First-principles data

PBEsol gives LaMgRhIn4 (P4/mmm, No. 123) a bulk resistivity at room temperature of 16 μΩ·cm.
LDA predicts that a freestanding sheet of molybdenum diselenide (MoSe2) (parallel-stacked bilayer, Se on top of Se) has a calculated lowest direct bandgap of 1.619 eV.
PBE gives calcium zirconium borate (CaZr(BO3)2) (R-3, No. 148) a cell volume per atom of 12 Å3/atom.
PBEsol predicts that ordered Na1.5Li1.5Sb (P-6m2, No. 187) has a m_e* of 0.12 m₀.
PBE gives zinc-blende aluminum phosphide (under an applied pressure of 4.5 GPa) a cell volume per atom of 20 Å3/atom.
r²SCAN gives ZnFe2TcO6 (R32, No. 155) a formation enthalpy of -1.6 eV per atom.
linear response in PBEsol predicts that Zr6AuBi (Pm-3) has an EPC constant λ of 0.42.
r2SCAN, from the optical spectrum gives MgAl2Ge3 (I4_1/amd, No. 141) a free-carrier plasma energy of 8.58 eV.
PBE gives Rh2TiSi (Pnma, No. 62) a theoretical density of 8.05 g/cm^3, an E_hull (compound itself excluded from the hull) of 30 meV per atom, an atomization energy per atom of 6.16 eV per atom and an electronic density of states at the Fermi level N(E_F) of 0.40 per eV per atom.
PET-OMAD-S (machine-learned potential) gives Be5Pd (F-43m) a cell volume per atom of 9 Å3/atom.
r2SCAN+rVV10 gives magnesium metaphosphate (MgP2O6) (C2/c, No. 15) a formation enthalpy of -2.6 eV per atom.
PBE+D3(BJ) gives a freestanding sheet of BiSbSeTe2 (180°-twisted bilayer, Te-on-Sb stacking) a bilayer binding energy of 0.416 J m⁻².
PBE predicts that TaOI2 (C2/m, No. 12) has a theoretical density of 5.94 g/cm^3, an E_hull (compound itself excluded from the hull) of -14 meV per atom and an atomization energy per atom of 4.79 eV per atom.
r2SCAN+rVV10 gives Ba2HfTe2Se2 (Pbam, No. 55) a theoretical density of 6.05 g/cm^3, an E_hull (compound itself excluded from the hull) of 59 meV per atom and an atomization energy per atom of 4.91 eV per atom.
r²SCAN gives Nb2BeB2 (Cmcm) a width of the spectral range with hyperbolic behavior of 0.00 eV, a chroma C* of 2, a lightness L* of 75, a CIELAB red–green component of 2, a b* of 1 and a lowest plasma energy ħω_p over all polarisations of 3.49 eV.
r2SCAN+rVV10 gives ThP2S6 (P4_2/m, No. 84) a wave-like tunneling fraction of the lattice thermal conductivity at 300 K from r2SCAN with van der Waals corrections of 5 %, a mode-averaged phonon linewidth normalized by frequency at 300 K in r2SCAN with van der Waals corrections of 1.9 %, a phonon mean-free-path at a normalised accumulated thermal conductivity of 0.5 at 300 K (Peierls–Boltzmann equation, r²SCAN) of 50.5 nm, an isotopically pure average lattice thermal conductivity at 300 K (r2SCAN, BTE) of 1.87 W/(m K), a τ_4ph⁻¹/τ_tot⁻¹ for heat-carrying modes (r2SCAN-BTE, T = 300 K) of 20 % and a LTC in the direction of easiest heat flow at 300 K from the phonon Boltzmann equation at the r2SCAN level of 2.15 W/(m K).